First-principles data

Calculations on SnGaLiSe₄ (I4̄) with DFT (PBEsol) yield a volume of the conventional unit cell of 359.9 Å³, a number of formula units Z of 2 and a volume per atom of 25.71 Å³.
Calculations on Co₂BaGeAs (I4mm) with r2SCAN meta-GGA yield a volume of the conventional unit cell (Z = 2) of 199.3 Å³.
Calculations on ordered Cs₀.₅K₀.₅F (P4/mmm) with PET-MAD-S 1.6+D3(BJ) (machine-learned potential) yield a volume of the conventional unit cell (4 atoms) of 92.79 Å³.
With r2SCAN meta-GGA, we obtain for Ce₂CmO₆ (P3̄m1) a volume of the conventional unit cell (9 atoms) of 120.0 Å³.
With DFT (PBE), we obtain for Pd (palladium) a volume of the conventional unit cell (4 atoms) of 61.31 Å³.
With EAM (force field), we obtain for Al₇Co₃Ti₆ (Pmm2) a volume of the conventional unit cell of 255.3 Å³, a number of formula units Z of 1 and a volume per atom of 15.96 Å³.
With PET-MAD-S 1.6 (machine-learned potential), we obtain for GeTa₂C₂Sn (P3m1) a volume of the conventional unit cell of 102.3 Å³ and a number of atoms in the cell of 6.
With DFT (PBEsol), we obtain for Mg₅STe₄ (I4̄m2) a volume of the conventional unit cell of 616.6 Å³ and a number of formula units Z of 2.
Calculations on Mg2Hg2SeTe3 (P-4m2) with r2SCAN meta-GGA yield a volume of the conventional unit cell of 264.8 Å³, a number of formula units Z of 1 and a volume per atom of 33.10 Å³.
Calculations on Zr2Ta3C2N3 (I4mm) with DFT (PBE) yield a volume of the conventional unit cell of 230.8 Å³ and a number of atoms in the cell of 20.
Calculations on Sn₄Ag₂Ca₃ (C2/m) with r2SCAN meta-GGA yield a volume of the conventional unit cell of 476.6 Å³ and a number of atoms in the cell of 18.
With DFT (PBEsol), we obtain for Ru₂ThSi₂ (I4/mmm) a volume of the conventional unit cell of 169.0 Å³ and a number of formula units Z of 2.
Calculations on KBi2CuS4 (R3m) with r2SCAN meta-GGA yield a volume of the conventional unit cell (hexagonal axes, 24 atoms) of 587.5 Å³.
Calculations on Au₃Rh₃Sc₂ (P4mm) with r2SCAN meta-GGA yield a volume of the conventional unit cell (8 atoms) of 129.6 Å³.
With DFT (PBEsol), we obtain for SrO2 (C2/c) a volume of the conventional unit cell (12 atoms) of 177.2 Å³.
Calculations on LuH₂Cl (R3̄m) with rVV10 yield a volume of the conventional unit cell (hexagonal axes, 24 atoms) of 327.3 Å³ and a volume per atom of 13.64 Å³.
With MACE-MPA-0 (machine-learned potential), we obtain for TiMoIr3Co3 (P-4m2) a volume of the conventional unit cell of 106.5 Å³ and a number of atoms in the cell of 8.
With HSE06 hybrid DFT, we obtain for NbTi₅N₆ (P3̄m1) a volume of the conventional unit cell of 114.1 Å³ and a number of formula units Z of 1.
Calculations on AlGaN2 (P-6m2) with PBE+D3(BJ) yield a volume of the conventional unit cell (4 atoms) of 60.40 Å³.
With r2SCAN meta-GGA, we obtain for Y2Zn17 (R-3m) a volume of the conventional unit cell (hexagonal axes) of 881.8 Å³ and a number of formula units Z of 3.
With HSE06 hybrid DFT, we obtain for Li₂GeTeO₆ (R3) a volume of the conventional unit cell (hexagonal axes) of 313.8 Å³ and a number of formula units Z of 3.
Calculations on MnMgCaN₂ (P3̄m1) with r2SCAN meta-GGA yield a volume of the conventional unit cell of 128.7 Å³ and a number of atoms in the cell of 10.
With rev-vdW-DF2, we obtain for Ru₂BiAsO₆ (R3) a volume of the conventional unit cell (hexagonal axes) of 361.6 Å³, a number of atoms in the cell of 30 and a volume per atom of 12.05 Å³.
Calculations on GaCuMgLi (F4̄3m) with r2SCAN meta-GGA yield a volume of the conventional unit cell of 229.1 Å³ and a number of atoms in the cell of 16.